Computed values

Q: What does HSE06 give for Sr₃RhC₃P₂N [Pm]?
A: The E_form is -0.34 eV atom⁻¹.

Task: estimate the LDA result for Ta3V2Si3B [P63/mcm].
Answer: E_form -0.75 eV atom⁻¹

Q: What does rev-vdW-DF2 give for Cu₃PO₄ [P3̄m1]?
A: The E_form is -1.24 eV atom⁻¹.

Task: estimate the r2SCAN result for Fe₄Ga [I4/m].
Answer: E_form -0.04 eV atom⁻¹

Task: estimate the HSE06 result for La₁₃Bi₁₁O₂₄Se₁₂ [Amm2].
Answer: E_form -2.20 eV atom⁻¹

Task: estimate the r2SCAN+rVV10 result for C₁₁H₁₆N₆O₆ [P1̄].
Answer: E_form -0.49 eV atom⁻¹

Task: estimate the N12 result for InNi7O12 [Im-3] (remark: doubtful).
Answer: E_form -0.73 eV atom⁻¹

Q: What does r2SCAN give for Zr₄CoBi [P2₁/m]?
A: The E_form is -0.27 eV atom⁻¹.

Task: estimate the r2SCAN+U result for Lu₂CuFeO₅ [Pmn2₁].
Answer: E_form -2.75 eV atom⁻¹

Q: What does r2SCAN give for KLiZnO₂ [C2/m]?
A: The E_form is -1.75 eV atom⁻¹.

Task: estimate the r2SCAN result for Th7Ir3 [P63mc].
Answer: E_form -0.71 eV atom⁻¹

Task: estimate the r2SCAN result for YRhAl₃ [Pnma].
Answer: E_form -0.79 eV atom⁻¹

Q: What does r2SCAN give for CdHe₂SnF₆ [Fm3̄m]?
A: The E_form is -2.10 eV atom⁻¹.

Task: estimate the r2SCAN result for ordered ZnSe₀.₇₅Te₀.₂₅ [I4̄2m].
Answer: E_form -0.76 eV atom⁻¹

Task: estimate the r2SCAN result for V₃MoO₆ [R3].
Answer: E_form -2.45 eV atom⁻¹

Task: estimate the r2SCAN+U result for SrLa₂Mn₃O₉ [P3̄c1].
Answer: E_form -2.88 eV atom⁻¹